First-principles data

crystal, space group, functional, remark, total magnetic moment [μB/formula unit]
Ag1 Na3 O1, "Pm-3m, No. 221", HSE06 hybrid DFT, -, 0.00
Cr2 Cu1 Pd9, "P4/mmm, No. 123", r2SCAN meta-GGA, -, 0.00
H12CuSnN2O6, P-1, MS2, other calculations of this phase find no net moment, 1.00
In2 Rh2 Sn1, "P-3m1, No. 164", r2SCAN meta-GGA, -, 0.00
MgAs2O6, P-31m, HSE06 hybrid DFT, -, 0.00
AcMnO4, I41/amd, r2SCAN+U, -, 0.00
F8 Hg1 K1 Pd2, "P-1, No. 2", r2SCAN meta-GGA, -, 1.00
Ag2 Co1 Cu1, "P4/mmm, No. 123", DFT-LDA, another spin order may be lower, 1.70
Ba2MnO4, I4/mmm, r2SCAN+rVV10, not the ground state, 3.00
Fe1 Ga3 Sc8, "P6_3mc, No. 186", r2SCAN meta-GGA, -, 0.50
Nb1 O8 Ta1 Ti1 V1, "Pm, No. 6", WC, another spin order may be lower, 2.72
ilmenite-type manganese metagermanate, -, HSE06 hybrid DFT, -, 0.00